Computed values

With LDA+U, we obtain for GdGaAl3 [I4mm, tetragonal] a net magnetic moment of 1.4 μB per atom. With PBEsol+SOC, we obtain for Heusler MnCo2Si (-1% biaxial strain parallel to (001)) a net magnetic moment of 1.2 μB per atom. In the lab, unstrained MnCo2Si (L2_1, Fm-3m) shows a saturation moment per atom of 1.24 μB. With r2SCAN+rVV10, we obtain for SiAs2Se7 [P21/c] a net magnetic moment of 0.0 μB per atom. Calculations on Cs2PtF5 [P4/mmm] with r²SCAN yield a net magnetic moment of 0.0 μB per atom. Calculations on Cs4Te2Se3S [P1] with r2SCAN+rVV10 yield a net magnetic moment of 0.0 μB per atom. Calculations on RbUCl5 [C2/c] with r2SCAN+U yield a net magnetic moment of 0.0 μB per atom. With r²SCAN, we obtain for Cr2Ni9Rh [P4/mmm, tetragonal] a net magnetic moment of 1.1 μB per atom. Calculations on ZrNbCo4Sn2 [P4/mmm] with r2SCAN+rVV10 yield a net magnetic moment of 0.6 μB per atom.